Simulation summary

monoclinic Pd<sub>4</sub>Cu<sub>3</sub> (space group C2/m), (20-1) facet by r²SCAN => surface energy 1.60 J/m2
trigonal VFe<sub>4</sub>Co (space group P3m1), (12-32) facet by r²SCAN => surface energy 2.74 J/m2
rhombohedral BaSr<sub>2</sub>MnPHF<sub>4</sub> (space group R3m), (0001) facet by r²SCAN => surface energy 0.41 J/m2
Sm2Hg2W3O12(SO4) (space group P1), (1-14) surface by r²SCAN+rVV10 (remark: perhaps lowered by a distortion) => surface energy 0.64 J/m2
tetragonal Ca<sub>2</sub>CdSnTe<sub>4</sub> (space group P4/mmm), (001) facet by r²SCAN+rVV10 => surface energy 0.40 J/m2
hexagonal TiPtGa (space group P6<sub>3</sub>/mmc), (10-10) facet, terminated by PtGa over 2 Ti by r²SCAN => surface energy 2.18 J/m2
C6F8 (space group P21/c), (101) surface by r²SCAN+D4 => surface energy 0.09 J/m2
hexagonal Fe<sub>3</sub>GaGe<sub>2</sub> (space group P6/mmm), (10-10) facet, terminated by a half-occupied layer of FeGa over Ge by r²SCAN => surface energy 1.63 J/m2